FeCoNaO3 (space group Cc, #9)
functional: r2SCAN meta-GGA
average altermagnetic spin splitting: 0.039 eV
maximum altermagnetic spin splitting: 0.22 eV